Computed values

r2SCAN+rVV10 predicts that a (102) slab of Ba3BPS7 [No. 62] (terminated by 2 S over Ba2S2) has a filled surface states above valence top of 1.08 eV, an empty surface states below conduction bottom of 0.30 eV and a tensile surface stress averaged over directions of -0.2 N/m.